Simulation summary

Ca2NiMnO6 [P21/c, monoclinic] by PBE => total magnetic moment 3.0 μB per formula unit
Nb3Mn7FeIn [P3m1, trigonal] by r2SCAN => net magnetic moment 0.00 μB/formula unit
Mg16Hf7MoO32 [C2/m, monoclinic] by r2SCAN (remark: the magnetic order is undecided) => magnetic moment 2.00 μB per formula unit
CrSeS [P3m1, trigonal] by SCAN (remark: another spin order may be lower) => net magnetic moment 2.23 μB/formula unit
CsFeTe2 [I4/mcm, tetragonal] by r²SCAN+rVV10 => magnetic moment 0.00 μB/formula unit
Ba2LuBeO3(BO3) [Cm] by r2SCAN => net magnetic moment 0.00 μB per formula unit
SrPd2Tl2 [I4/mmm, tetragonal] by r2SCAN => magnetic moment 0.00 μB/formula unit
Ni3Zn [I4/mmm, tetragonal] by r2SCAN => net moment 1.55 μB/formula unit
Cs2AgGdCl6 [Fm-3m, cubic] by r²SCAN+rVV10 => M_tot 7.0 μB per formula unit
In2GaN3 [Cmc21] by r2SCAN => magnetic moment 0.00 μB/formula unit
Sc6CuIn3 [P21/m, monoclinic] by r2SCAN => net magnetic moment 0.00 μB per formula unit
Mn4FeNi5 [P4/mmm] by HSE06 (remark: another spin order may be lower) => total spin moment 23.98 μB per formula unit
Cs2Ca2NpO6 [C2/m, monoclinic] by r²SCAN+U => net magnetic moment 1.00 μB per formula unit
Sn(SO4)2 [Pc, monoclinic] by HSE06 => total magnetic moment per formula unit 0.00 μB
LiInMn2Sn2 [Imma, orthorhombic] by rev-vdW-DF2 (remark: another spin order may be lower) => net moment 6.57 μB/formula unit
EuNiGa6 [P4/mmm, tetragonal] by PBEsol (remark: another spin order may be lower) => net moment 6.82 μB/formula unit